Calculated properties

## AlCs3Ga2Te6 (I-4m2, tetragonal)
r2SCAN+rVV10 results
volume of the unit cell (Z = 2): 862.6 Å³

## β-CdO3Te
vdW-DF3-opt2 results
conventional cell volume: 1190 Å³
number of formula units Z: 16

## HgNa2SSe3Sn (Cm, monoclinic)
HSE06 results
unit cell volume (Z = 2): 478.7 Å³
volume per atom: 29.92 Å³

## Mg5S7SeZn3 (P3m1, trigonal)
PBE results
unit cell volume: 358.4 Å³
number of formula units Z: 1

## CdS2O7 (P21)
r2SCANh results
unit-cell volume: 302.6 Å³
number of atoms in the cell: 20

## AlPdTcTi (F-43m, cubic)
PBEsol results
unit-cell volume (16 atoms): 226.8 Å³
volume per atom: 14.18 Å³

## Ge3Mn2O8 (C2/m, monoclinic)
r2SCAN+U+rVV10 results
unit cell volume (Z = 2): 276.4 Å³
volume per atom: 10.63 Å³

## KTlS (P3m1)
LDA results
cell volume: 86.99 Å³
number of formula units Z: 1
volume per atom: 29.00 Å³

## antifluorite GeMg2
r2SCAN results
conventional cell volume: 258.0 Å³
number of atoms in the cell: 12

## Cd3HgS4 (P-43m)
PET-MAD-S 1.6 (machine-learned potential) results
unit cell volume: 204.7 Å³
number of atoms in the cell: 8
volume per atom: 25.58 Å³

## O9Rb2Si4 (P31m, trigonal)
r2SCAN+rVV10 results
volume of the unit cell (45 atoms): 756.9 Å³

## Cl2Hg3Te2 (I213, cubic)
r2SCAN results
volume of the unit cell (Z = 4): 847.0 Å³
volume per atom: 30.25 Å³